Zr5Al3C2 (space group I4/mmm) by r2SCAN meta-GGA -> enthalpy of formation -0.54 eV/atom
TlPF<sub>6</sub> (space group R-3) by HSE06 hybrid DFT -> theoretical minimum direct band gap 7.35 eV, theoretical E<sub>gap</sub> with SO coupling 6.98 eV